* tetragonal BaClO2Y (P4mm): PBEsol cell volume 112.1 Å³, number of atoms in the cell 5
* tetragonal FeNi12Sb3 (P4/mmm): r2SCAN cell volume 194.6 Å³, number of formula units Z 1
* cubic CCdTi3 (Pm-3m): PBEsol cell volume 73.57 Å³, number of atoms in the cell 5
* tetragonal SrHfO3 (strontium hafnate) (P4mm): r2SCAN+rVV10 (remark: doubtful) cell volume 68.77 Å³, number of atoms in the cell 5
* rhombohedral Pb2ZrTiO6 (PZT 50/50) (R3m): SevenNet-0 (machine-learned potential) cell volume (hexagonal axes) 419.9 Å³, number of atoms in the cell 30
* Sc6TeS4 (C2/m): HSE06 cell volume 432.8 Å³, number of formula units Z 2
* orthorhombic AlInMgS4 (P222): vdW-DF cell volume (Z = 1) 175.7 Å³
* orthorhombic Cs2LiS4V (Fddd): PBEsol cell volume (64 atoms) 1902 Å³